La$_2$Pd$_2$O$_5$ (space group P4$_2$/m, #84), Pd monovacancy ($\mathrm{V_{Pd}}$), under the most favorable growth conditions for the defect by r²SCAN with HSE06 band edges (remark: further charges may be stable) => formation energy ΔE$_f$ with the Fermi level at the center of the bandgap 1.25 eV
amorphous IGZO (In:Zn:Ga = 54:39:7) by DFT (r2SCAN) (remark: a learned potential made the glass) => total dielectric constant (electronic + ionic) 15.435
Ti$_2$Pt$_2$GeSi (space group P$\bar{4}$m2, #115), +1.2% (001) biaxial strain by DFT (LDA) => calculated E$_g$^dir 0.805 eV
BaVO$_2$(SeO$_3$)F (space group Pbca, #61) by DFT (r2SCAN) => B/G 1.81, compressional wave velocity 4.17 km s⁻¹, transverse sound velocity 2.35 km s⁻¹, average sound velocity 2.61 km s⁻¹, Debye temperature T$_D$ 312 K, glass limit of κ$_{lat}$ 0.79 W/m·K
Sc3Bi2Te (space group C2/m), (010) surface, ending in Sc2BiTe over Sc2Bi2 by r²SCAN+rVV10 => workfunction 3.61 eV
HgICl$_2$ (space group P$\bar{1}$, #2) by r²SCAN+rVV10 shifted to the HSE06 gap => energy at which direct absorption first reaches 10 per micrometre 0.70 eV
C15H12N2OS (space group P-1) by r²SCAN+rVV10 => occupation n_2p per N atom 3.5, N 2p-band center vs. VBM (occupied states) -4.29 eV, occupation n_3p per S atom 3.8, S 3p-band center vs. VBM (occupied states) -3.88 eV
TlMnGaSe$_3$ (space group P2$_1$/m, #11) by r²SCAN+rVV10 => EFG tensor eigenvalue V$_{zz}$ for Ga -7.73 ×10²¹ V/m², asymmetry parameter η of the Ga EFG tensor 0.43, magnitude of e²qQ/h at the Ga site 32.0 MHz, highest Ga NQR frequency 16.5 MHz
MgAl$_2$GeSb$_4$ (space group I$\bar{4}$2m, #121), (110) slab by r²SCAN+rVV10 => γ$_{surf}$ 0.70 J/m²
Sr$_2$MgAl$_2$ (space group Immm, #71) by DFT (r2SCAN) => absorption cross section per particle volume (C$_{abs}$/V) for a small sphere immersed in water, 400 to 700 nm 26 μm²/μm³, absorption cross section per particle volume (C$_{abs}$/V) for a small sphere immersed in water, 700 to 1350 nm 4.9 μm²/μm³
Ta4WMo (space group P4/mmm) by PBEsol + SOC => λ$_{ep}$ 0.54, proportion of the total e-ph coupling strength λ carried by the three lowest-lying branches 31 %, superconducting T$_c$ 1.5 K, T$_c$ (anisotropic) 1.8 K, superconducting transition temperature from the McMillan formula 1.8 K, Tc (Allen-Dynes) 1.8 K
FePt$_6$Ni$_5$ (space group Cmmm, #65), neutral Pt monovacancy ($\mathrm{V_{Pt}}$) (next to 2 Fe, 6 Ni and 4 Pt), periodic cell with 36 atoms by DFT (r2SCAN) => average DOS within approximately ±0.4 eV of the Fermi level 0.815 states/eV per atom, spin polarisation in the vicinity of the Fermi level -53.28 %, M$_{tot}$ per cell 30.04 μ_B, maximum local spin moment 3.467 μ_B
Ag$_2$S$_3$ (space group Fdd2, #43) by r²SCAN+rVV10 => n-type DOS effective mass 1.1 mₑ, CB effective density of states at 300 K 3.1e+19 cm^-3, gap to the next-higher conduction band 0.00 eV, hole mass 0.56 mₑ, hole density-of-states effective mass 0.61 mₑ, VB effective density of states at 300 K 1.2e+19 cm^-3
TaNbC$_2$ (space group R3m, #160) by DFT (r2SCAN) => Im ε$_{inter}$ at ħω = 0.5 eV 7.1, Im ε$_{inter}$ at ħω = 0.75 eV 8.7, Im ε$_{inter}$ at ħω = 1 eV 15, Im ε$_{inter}$ at ħω = 1.25 eV 24, Im ε$_{inter}$ at ħω = 1.5 eV 40, Im ε$_{inter}$ at ħω = 2 eV 32
La6Ge3S14 (space group P3) by HSE06 + SOC => intrinsic electrical conductivity in the a direction divided by the relaxation time at 900 K 2.7e-05 ×10¹⁸ per Ω m s, c-axis electrical conductivity per relaxation time σ/τ of the undoped material at 900 K 7.8e-05 ×10¹⁸ per Ω m s
Fm-3m Au(110) on I4mm Pb2ZrTiO6(100) [perovskite (110)], fit 2 by r²SCAN+rVV10 => shortest interatomic distance across the interface 2.14 Å
AgZrSi2O7 (space group C2) by hybrid DFT (HSE06) => max abs(m) in Ag atomic spheres 0.54 μ_B
Cu$_2$SiS$_3$ (space group Fdd2, #43) by DFT (r2SCAN) => first moment of the normalized copper partial phonon density of states 117 cm⁻¹, first moment of the normalized silicon partial phonon density of states 363 cm⁻¹, first moment of the normalized sulfur partial phonon density of states 285 cm⁻¹
Sr$_4$Ca$_3$Sn$_3$N$_2$ (space group Cmmm, #65), (021) slab, top layer Sr, then Sn by DFT (r2SCAN) => workfunction 2.61 eV
PtCuAgSb (space group F$\bar{4}$3m, #216) by DFT (r2SCAN) => min. optical phonon freq. at Γ (imag. as negative) 77.64 cm⁻¹
TlAg$_2$CrF$_8$ (space group P2/m, #10) by hybrid DFT (HSE06) => calculated E$_{gap}$ 2.11 eV
C$_{11}$H$_9$CuIN$_3$O (space group P$\bar{1}$, #2), holes by r²SCAN + SOC (remark: The undoped crystal's own electrons and holes change the coefficient by 10 μV/K or more up to 10¹⁹ per cm³ at 900 K, and the second set's often at heavier doping and lower temperature too. Those values, of which some even have their sign reversed, hang on the gap, and on giving electrons and holes the same relaxation time. r2SCAN usually makes a gap too narrow. HSE06 gives these bands a gap of 2.62 eV; The holes are so heavy that they may hop rather than move in bands, which the calculation assumes) => thermoelectric power at 600 K and a carrier density of 1e+19 cm⁻³ 515 μV K⁻¹, thermoelectric power at 600 K and a carrier density of 1e+20 cm⁻³ 315 μV K⁻¹
CrGeMoO6 (space group P42nm) by r²SCAN+U => electron effective mass in the ab plane 1.9 mₑ, effective electron mass in the c direction 34 mₑ
cinnabar-type HgTe, (10$\bar{1}$2) slab, top layer Te, then Hg$_3$Te, from the bulk band edges by r²SCAN+rVV10 => surface IP 5.02 eV [experiment: HgTe (F-43m): surface ionisation energy = 5.5 eV (photoelectric threshold)]